DFT results

* Ag2CdGeSe3S (Cm): r²SCAN+rVV10 cell volume V 400.6 Å³, number of formula units Z 2, volume per atom 25.04 Å³
* beta-brass (CuZn): r²SCAN unit cell volume 25.08 Å³, number of formula units Z 1